DFT results

r2SCAN+rVV10 predicts that Sc3In3ZrSe8 (space group R-3m, No. 166) has a conventional cell volume (hexagonal axes) of 1175 Å³ and a number of atoms in the cell of 45.
PET-OMat-S (machine-learned potential) predicts that PtNiCu2Al6 (space group P3m1, No. 156) has a cell volume V of 150.0 Å³ and a number of atoms in the cell of 10.
PBEsol gives Cd4HgTe5 (space group R3m, No. 160) a unit cell volume (hexagonal axes) of 1029 Å³ and a number of formula units Z of 3.
r2SCAN gives NaYRuH6 (space group F-43m, No. 216) a volume of the unit cell of 342.4 Å³ and a number of formula units Z of 4.
r2SCAN+rVV10 predicts that KH2SeI (space group Pmma, No. 51) has a cell volume V (Z = 2) of 306.6 Å³.
HSE06 predicts that Ca3PdAg2 (space group P4/mmm) has a unit cell volume (Z = 1) of 149.0 Å³.
r2SCAN predicts that Li2Mg2W2O9 (space group P-3c1, No. 165) has a cell volume of 312.0 Å³, a number of formula units Z of 2 and a volume per atom of 10.40 Å³.
r2SCAN gives Mg4IrPtAl2 (space group P-6m2) a unit cell volume of 140.7 Å³ and a number of atoms in the cell of 8.
r2SCAN gives BaLaFe2O6 (space group R-3) a volume of the unit cell (hexagonal axes, Z = 6) of 726.6 Å³ and a volume per atom of 12.11 Å³.
PBEsol predicts that Ru3PdGa4 (space group R-3m, No. 166) has a cell volume (hexagonal axes, 24 atoms) of 325.4 Å³.
MACE-MPA-0 (machine-learned potential) predicts that Mn5PtCo6 (space group Cmmm) has a volume of the conventional unit cell (24 atoms) of 291.7 Å³ and a volume per atom of 12.15 Å³.
PBEsol gives MgCdCu2O4 (space group P4mm, No. 99) a conventional cell volume of 107.4 Å³ and a number of formula units Z of 1.
PBE gives PbVS3 (space group Pm-3m, No. 221) a cell volume V (Z = 1) of 102.3 Å³ and a volume per atom of 20.46 Å³.
GAM gives Sn3S2Se (space group C2/c, No. 15) (remark: doubtful: this method may have relaxed the cell to another structure than the given one) a volume of the unit cell of 704.8 Å³ and a number of atoms in the cell of 24.
PET-OMAD-S (machine-learned potential) predicts that Ta2Nb3C5 (space group Immm, No. 71) has a volume of the unit cell of 219.9 Å³ and a number of formula units Z of 2.
OFR2 predicts that CaIrP (space group P-6m2, No. 187) has a cell volume V (3 atoms) of 58.31 Å³.
r2SCAN predicts that Au3Zn4 (space group Immm, No. 71) has a unit cell volume of 217.0 Å³ and a number of atoms in the cell of 14.
LDA gives Mg3NiPt2Sn3 (space group I-4m2, No. 119) a conventional cell volume (18 atoms) of 347.4 Å³.
r2SCAN gives Cu3Au3Al2 (space group Pmmm, No. 47) a volume of the conventional unit cell (8 atoms) of 115.8 Å³ and a volume per atom of 14.48 Å³.
vdW-DF3-opt2 predicts that CsCl-type TmCd has a conventional cell volume of 48.64 Å³ and a number of formula units Z of 1.
PBEsol gives HfMo2 (space group Fd-3m, No. 227) a cell volume V (24 atoms) of 421.0 Å³.
GFN1-xTB (tight binding) predicts that ordered InP0.5As0.5 (space group R3m, No. 160) has a conventional cell volume (hexagonal axes, 48 atoms) of 1308 Å³ and a volume per atom of 27.25 Å³.
r2SCAN predicts that Sc4ZrAg (space group P4/mmm) has a volume of the conventional unit cell of 138.5 Å³ and a number of atoms in the cell of 6.
r2SCAN gives Rb2Ga2O(AsO4)2 (space group P-1, No. 2) a unit-cell volume (Z = 1) of 250.8 Å³.